## MnSi8As7S8 (space group #1)
r²SCAN+rVV10 results
conventional cell volume: 539.0 Å³
number of formula units Z: 1
volume per atom: 22.46 Å³

## Mn3Sn2 (space group Pnma)
r2SCAN results
unit-cell volume: 369.2 Å³
number of atoms in the cell: 20

## InSc2Se (space group #160)
LDA results
volume of the unit cell (hexagonal axes): 254.0 Å³
number of formula units Z: 3
volume per atom: 21.17 Å³

## AuLa (space group #62)
PET-OMat-S (machine-learned potential) results
volume of the unit cell (8 atoms): 222.8 Å³
volume per atom: 27.85 Å³

## Ca4P2O (space group I4/mmm)
PBEsol results
unit cell volume: 296.5 Å³
number of formula units Z: 2

## AuAg4In (space group Pm)
N12 results
volume of the conventional unit cell (6 atoms): 107.4 Å³
volume per atom: 17.90 Å³

## Ru3Sc3SiSb2 (space group #189)
r2SCAN results
unit cell volume (9 atoms): 158.4 Å³

## Rb2AuI (space group R3m)
HSE06 results
volume of the conventional unit cell (hexagonal axes): 583.0 Å³
number of atoms in the cell: 12